Crystal & Space group & Method & Remark & Result \\
\hline
Fe4Co3Pt & Cmmm & EAM (force field) & - & unit cell volume 183.0 Å³; number of atoms in the cell 16; volume per atom 11.44 Å³ \\
B$_3$Be$_3$MgO$_{18}$P$_3$Si & P$\bar{6}$c2, No. 188 & HSE06 & - & unit cell volume 578.8 Å³; number of atoms in the cell 58 \\
Cs2VI3F & Immm & r2SCAN & - & unit cell volume 520.8 Å³; number of atoms in the cell 14; volume per atom 37.20 Å³ \\
ScAgF4 & R-3m & PBE & - & unit cell volume (hexagonal axes) 245.9 Å³; number of atoms in the cell 18 \\
Au$_2$SnTe$_4$Zn & I$\bar{4}$2m, No. 121 & PET-OMat-S (machine-learned potential) & - & unit cell volume 522.5 Å³; number of formula units Z 2 \\
AsSe$_3$Ti$_3$ & P6$_3$/m, No. 176 & r2SCAN+rVV10 & - & unit cell volume (Z = 2) 301.0 Å³ \\
CSi$_4$ & R3m, No. 160 & GFN1-xTB (tight binding) & - & unit cell volume (hexagonal axes) 524.6 Å³; number of formula units Z 6; volume per atom 17.49 Å³ \\
AlCr & I4$_1$/amd, No. 141 & r2SCAN & doubtful & unit cell volume (Z = 8) 263.2 Å³ \\
F$_3$NZn$_3$ & Pm$\bar{3}$m, No. 221 & PBEsol & - & unit cell volume 76.64 Å³; number of formula units Z 1 \\
AuNi$_7$Sn$_8$ & P$\bar{3}$m1, No. 164 & SG4 & - & unit cell volume 278.1 Å³; number of atoms in the cell 16 \\
AsNiSi & F$\bar{4}$3m, No. 216 & SevenNet-0 (machine-learned potential) & - & unit cell volume (12 atoms) 178.2 Å³ \\
HfTaMoSe$_{6}$ & No. 5 & r2SCAN+rVV10 & - & unit cell volume 2509 Å³; number of atoms in the cell 108; volume per atom 23.23 Å³ \\